formula  space group  method  remark  result
Co1 Ni1 Pd2  R3m  DFT-r2SCAN  -  conventional cell volume (hexagonal axes, Z = 6) 314.1 Å³
MgHgSe2  P3m1  MS-PBEl  -  conventional cell volume (8 atoms) 227.4 Å³
D03-ordered Fe$_3$Al  -  MS2  -  conventional cell volume (Z = 4) 178.9 Å³
SiAsSe  P2/m  r²SCAN+rVV10  -  conventional cell volume 147.7 Å³; number of formula units Z 2; volume per atom 24.62 Å³
NaBiNb4O4F16  C2  r²SCANh  -  conventional cell volume 773.2 Å³; number of formula units Z 2; volume per atom 14.87 Å³
AgInS2  P-4m2  r²SCAN+rVV10  -  conventional cell volume 96.72 Å³; number of formula units Z 1
AsH4Br  P4/nmm  rev-vdW-DF2  -  conventional cell volume (12 atoms) 164.4 Å³
SrCuSi  P63/mmc  DFT-PBE  -  conventional cell volume 137.6 Å³; number of formula units Z 2
Cd2 S4 Se1 Zn3  R3m  DFT-PBE  -  conventional cell volume (hexagonal axes, 30 atoms) 696.8 Å³
C5 Si9  R3m  GFN1-xTB (tight binding)  doubtful: it relaxed to a cell whose proportions differ from the given one's by over 8%  conventional cell volume (hexagonal axes) 584.0 Å³; number of atoms in the cell 42; volume per atom 13.91 Å³
Cs2NaTa2As4O12Cl  Fd-3  DFT-r2SCAN  -  conventional cell volume (Z = 8) 3548 Å³
Au4 Br1 I3 S4  P1  optB88-vdW  -  conventional cell volume (12 atoms) 342.7 Å³; volume per atom 28.56 Å³